DFT results

According to vdW-DF2, SrCuGe₃ in I4mm has a ΔHf of -0.3 eV/atom.

At the r2SCAN+rVV10 level, Cs₃InI₄ in Cmmm shows a ΔHf of -1.4 eV/atom.

At the r²SCAN level, TaPtCu₄ in F4̄3m shows a ΔHf of -0.2 eV/atom.

According to r²SCAN, NaNb₁₃O₃₃ in C2/m has a ΔHf of -2.9 eV/atom.